Computed values

Q: What does DFT-r2SCAN give for Zr3PdPt2ZnGa2 (space group Amm2)?
A: The magnitude of the Zn quadrupole coupling constant is 5.89 MHz, the highest ν_NQR(Zn) is 1.58 MHz, the electric field gradient V_zz at Ga is 3.17 ×10²¹ V/m², the asymmetry parameter of the electric field gradient at Ga is 0.71, the magnitude of the Ga quadrupole coupling constant is 13.1 MHz and the highest ν_NQR(Ga) is 7.07 MHz.

Task: estimate the DFT-r2SCAN result for Sc3ZrIn (space group C2/m).
Answer: magnitude of the In quadrupole coupling constant 186 MHz and highest ν_NQR(In) 30.4 MHz

Q: What does r2SCAN+U give for LuCo2CmO6 (space group Pmc21)?
A: The magnitude of the Co quadrupole coupling constant is 16.7 MHz and the highest ν_NQR(Co) is 3.31 MHz.

Q: What does DFT-r2SCAN give for CaHfRh (space group P4/nmm)?
A: The magnitude of the Hf quadrupole coupling constant is 1215 MHz, the highest ν_NQR(Hf) is 260 MHz, the electric field gradient V_zz at Rh is -5.45 ×10²¹ V/m² and the asymmetry parameter of the electric field gradient at Rh is 0.00.

Q: What does r2SCAN+rVV10 give for C15H15ClCuN3 (space group Cmc21)?
A: The magnitude of the Cl quadrupole coupling constant is 9.81 MHz and the highest ν_NQR(Cl) is 4.93 MHz.

Task: estimate the r2SCAN+rVV10 result for zirconium(IV) sulfide (space group P63/mmc).
Answer: magnitude of the S quadrupole coupling constant 0.085 MHz and highest ν_NQR(S) 0.043 MHz

Q: What does DFT-r2SCAN give for Hf3Ni3Sb4 (space group I-43d)?
A: The magnitude of the Ni quadrupole coupling constant is 7.22 MHz, the highest ν_NQR(Ni) is 3.61 MHz, the electric field gradient V_zz at Sb is -10.7 ×10²¹ V/m², the asymmetry parameter of the electric field gradient at Sb is 0.00, the magnitude of the Sb quadrupole coupling constant is 140 MHz and the highest ν_NQR(Sb) is 42.1 MHz.

Task: estimate the DFT-r2SCAN result for LaCu2Ga2 (space group I4/mmm).
Answer: magnitude of the Cu quadrupole coupling constant 2.62 MHz, highest ν_NQR(Cu) 1.31 MHz, electric field gradient V_zz at Ga 2.98 ×10²¹ V/m², asymmetry parameter of the electric field gradient at Ga 0.00, magnitude of the Ga quadrupole coupling constant 12.3 MHz and highest ν_NQR(Ga) 6.16 MHz

Task: estimate the r2SCAN+rVV10 result for In2GaSe4 (space group I-42m).
Answer: magnitude of the Ga quadrupole coupling constant 21.8 MHz, highest ν_NQR(Ga) 10.9 MHz, electric field gradient V_zz at Se -18.9 ×10²¹ V/m² and asymmetry parameter of the electric field gradient at Se 0.32

Task: estimate the DFT-r2SCAN result for Ti2Ir2In (space group P4/mbm).
Answer: magnitude of the In quadrupole coupling constant 146 MHz and highest ν_NQR(In) 24.3 MHz

Q: What does DFT-r2SCAN give for La2NiCu3Sn4 (space group P-4m2)?
A: The magnitude of the Ni quadrupole coupling constant is 3.11 MHz and the highest ν_NQR(Ni) is 1.55 MHz.

Q: What does DFT-r2SCAN give for YbZnIn (space group P63/mmc)?
A: The magnitude of the In quadrupole coupling constant is 294 MHz and the highest ν_NQR(In) is 48.9 MHz.